First-principles data

According to r²SCAN, CrNiPt₂ in P4/mmm, no. 123 has a field gradient Vzz (Cr) of 0.48 ×10²¹ V/m², a field gradient's asymmetry (Cr) of 0.00, a quadrupole coupling size (Cr) of 1.74 MHz, a highest NQR line (Cr) of 0.870 MHz, a field gradient Vzz (Ni) of 2.65 ×10²¹ V/m² and a field gradient's asymmetry (Ni) of 0.00.
According to r²SCAN, TlNi₂S₂ in I4/mmm, no. 139 has a percent change of axes for 1 percent of volume (a) of 0.30 and a percent change of axes for 1 percent of volume (c) of 0.40.
According to RS-DDH, a neutral V_{O} center (next to 1 Mn) in Y₂MnAsO₈ in I4̄m2, no. 119 (36-atom supercell) has a calculated widest gap near the Fermi level of 2.960 eV, a calculated gap between filled and empty levels of 2.960 eV, a net spin moment of the cell of 8 μB and a largest spin moment on one atom of 3.131 μB.
At the r2SCAN+rVV10 level, Cs₃Pu₂ZrSe₆ in C2/m, no. 12 shows a states at the Fermi level of 0.51 per eV per atom.